{"compound": "Sr2P2Se6", "space_group": "#14", "method": "r2SCAN+rVV10", "formation energy [eV per atom]": -1.14}
{"compound": "Ge0.5Sn0.5", "space_group": "#227", "system": "random-alloy phase", "method": "r2SCAN meta-GGA", "formation energy [eV per atom]": 0.05}
{"compound": "mullite-type Bi2Al4O9", "system": "Al-on-Bi antisite, in the growth limit that most favours this defect", "method": "r2SCAN with HSE06 band edges", "remark": "further charges may be stable", "defect formation energy with E_F halfway between the VBM and CBM [eV]": 1.63}
{"compound": "BaIr4Si4", "space_group": "#87", "method": "r2SCAN meta-GGA", "ρ [g/cm³]": 10.66, "formation energy ΔE_cp relative to the most competing phases [meV atom⁻¹]": 30, "energy of cohesion [eV per atom]": 6.29, "D(E_F) [per eV per atom]": 0.37}
{"compound": "BiMnF6", "space_group": "#148", "method": "DFT (PBEsol)", "remark": "doubtful: it relaxed to a cell whose proportions differ from the given one's by over 8%", "cell volume per atom [Å^3/atom]": 17.3}
{"compound": "BeMn3Te4", "space_group": "P-4m2", "system": "+0.75% uniaxial strain along [110]", "method": "SevenNet-l3i5 (machine-learned potential)", "cell volume per atom [Å^3/atom]": 29.8}
{"compound": "Dy2S3", "space_group": "Pnma", "system": "at 300 K", "method": "r2SCAN meta-GGA", "frequency at 50% cumulative lattice thermal conductivity [1/cm]": 50, "frequency at 90% cumulative lattice thermal conductivity [1/cm]": 116}
{"compound": "Al2GeO5", "space_group": "#63", "system": "(110) slab, outermost layer 2 O, subsurface O", "method": "r2SCAN meta-GGA", "surface energy σ [J/m²]": 1.12}
{"compound": "InIr2Te3", "space_group": "#164", "method": "r2SCAN+rVV10", "free-carrier plasma frequency [eV]": 3.17, "√⟨v_F²⟩ [×10⁵ m/s]": 3.96, "electrical resistivity times electron MFP [×10⁻¹⁶ Ω m²]": 21.1, "smallest principal plasma frequency [eV]": 2.54, "maximum plasma frequency [eV]": 3.45, "resistivity × MFP along the best axis [×10⁻¹⁶ Ω m²]": 18.5}
{"compound": "Ag2MgSnSe4", "space_group": "#82", "method": "HSE06 + SOC", "Seebeck coefficient α at 900 K without doping [uV/K]": -526}
{"compound": "Fr2BiCuCl6", "space_group": "#225", "method": "HSE06 hybrid DFT", "calculated direct gap E_g^dir [eV]": 3.15, "calculated E_g (with SOC) [eV]": 1.57, "calculated lowest direct energy gap with spin–orbit effects [eV]": 2.09}
{"compound": "AlGaTe3", "space_group": "#9", "system": "biaxially strained by -2% in the (100) plane", "method": "DFT (PBEsol)", "frequency of the lowest Γ-point optical mode (negative values denote imaginary frequencies) [1/cm]": 30.77}
{"compound": "Ta2PtAl3", "space_group": "R-3m", "method": "HSE06 hybrid DFT", "density of states N(E) averaged over approximately E_F ± 0.2 eV [states/eV per atom]": 0.289}
{"compound": "FeCo5Ga4", "space_group": "#123", "method": "r2SCAN meta-GGA", "Ga 4p orbital occupancy per atom": 2.4, "normalized first moment of the occupied Ga 4p projected density of states about E_F [eV]": -4.59}
{"compound": "FrAmO2", "space_group": "#194", "method": "HSE06 hybrid DFT", "calculated direct gap E_g^dir [eV]": 1.77}
{"compound": "Na4HgP2", "space_group": "#166", "method": "r2SCAN+rVV10", "m* of holes parallel to the (001) plane [m_0]": 1.3, "m_h* along c [m_0]": 1.7}
{"compound": "CsTiI3", "space_group": "#194", "system": "biaxially strained by -1% in the (10-10) plane", "method": "MS-PBEl", "magnetic moment per atom [μB per atom]": 0.40}
{"compound": "Ce5AcN6", "space_group": "#12", "method": "r2SCAN meta-GGA", "mean Bader effective charge Q_B of Ce [e]": 1.78, "mean Bader effective charge Q_B of Ac [e]": 1.76, "mean Bader effective charge Q_B of N [e]": -1.78}
{"compound": "Ni2PtAl3", "space_group": "P-3m1", "method": "r2SCAN meta-GGA", "elastic modulus c11 [GPa]": 306, "elastic modulus c12 [GPa]": 138, "elastic modulus c13 [GPa]": 112, "elastic modulus c33 [GPa]": 334, "elastic modulus c44 [GPa]": 54.4, "elastic modulus c14 [GPa]": 43.3}
{"compound": "SrCa8Bi6", "space_group": "#148", "method": "r2SCAN+rVV10", "magnitude of the Bi quadrupole coupling constant [MHz]": 72.7, "max. NQR freq. (Bi) [MHz]": 11.4}
{"compound": "ordered Ga0.2Al0.8N", "space_group": "#44", "system": "-0.5% [100] uniaxial strain", "method": "r2SCAN meta-GGA", "frequency of the lowest Γ-point optical mode (negative values denote imaginary frequencies) [1/cm]": 160.8, "lattice thermal conductivity at 300 K, averaged over x, y and z [W/(m·K)]": 116.7, "isotopically pure lattice thermal conductivity κ_pure at 300 K, averaged over x, y and z [W/(m·K)]": 120.8}
{"compound": "Rh6ZnGaSn4", "space_group": "P6/mmm", "system": "on the lattice of Co6ZnGaSn4", "method": "r2SCAN meta-GGA", "frequency of the lowest Γ-point optical mode (negative values denote imaginary frequencies) [1/cm]": -79.35}
{"compound": "FrIF2", "space_group": "#166", "method": "r2SCAN meta-GGA", "hull distance [meV atom⁻¹]": 0.0, "ρ [g/cm³]": 4.62, "SOC-corrected formation energy [eV per atom]": -1.970}
{"compound": "Tl6SeI4", "space_group": "#128", "method": "revPBE+D3", "formation energy [eV per atom]": -0.58, "measured": "formation enthalpy = -609.7 kJ/mol, or -0.5745 eV/atom (298 K, EMF)"}
{"compound": "ThRhSi3", "space_group": "#107", "system": "(100) slab, outermost layer ThRhSi3, subsurface ThRhSi3", "method": "r2SCAN meta-GGA", "workfunction [eV]": 3.93}
{"compound": "CsBrF2", "space_group": "#58", "system": "biaxially strained by +1.5% in the (010) plane", "method": "HSE06 hybrid DFT", "calculated energy band gap [eV]": 5.19}
{"compound": "YbC6", "space_group": "#194", "method": "r2SCAN meta-GGA", "imaginary part of the dielectric constant due to interband transitions at 3 eV": 2.2, "imaginary part of the dielectric constant due to interband transitions at 5 eV": 2.4}
{"compound": "chalcopyrite MgGeSb2", "method": "HSE06 + SOC", "intrinsic conductivity normalised by the relaxation time τ at 600 K [×10¹⁸ per Ω m s]": 0.00077, "intrinsic conductivity normalised by the relaxation time τ at 900 K [×10¹⁸ per Ω m s]": 0.030}
{"compound": "Tb2Pt7In16", "space_group": "#65", "method": "r2SCAN meta-GGA", "mean atoms-in-molecules (AIM) basin volume for Tb [Å³]": 18.1, "mean atoms-in-molecules (AIM) basin volume for Pt [Å³]": 25.1, "mean atoms-in-molecules (AIM) basin volume for In [Å³]": 20.7}
{"compound": "zinc-blende InP", "space_group": "F-43m", "system": "Pd substituting for In, 1 in 16", "method": "DSH", "remark": "doubtful: a hybrid seldom loses a moment, so this one has probably kept a false state from its start", "calculated largest spacing between adjacent energy levels near the Fermi level [eV]": 0.601, "calculated electronic gap between occupied and empty levels [eV]": 0.000, "total magnetic moment per cell [μB]": 0.000, "max. atomic spin moment m_s [μB]": 0.000, "measured": "undoped InP (sphalerite, F-43m): band gap = 1.35 eV (at Γ)"}
{"compound": "K2Cu3US5", "space_group": "#63", "method": "r2SCAN meta-GGA", "formation energy [eV per atom]": -1.16}
{"compound": "Ca2ZrRh4As3", "space_group": "#115", "method": "r2SCAN meta-GGA", "free-carrier plasma frequency [eV]": 2.61, "√⟨v_F²⟩ [×10⁵ m/s]": 3.39, "electrical resistivity times electron MFP [×10⁻¹⁶ Ω m²]": 25.3, "smallest principal plasma frequency [eV]": 2.32, "maximum plasma frequency [eV]": 2.74, "resistivity × MFP along the best axis [×10⁻¹⁶ Ω m²]": 23.3}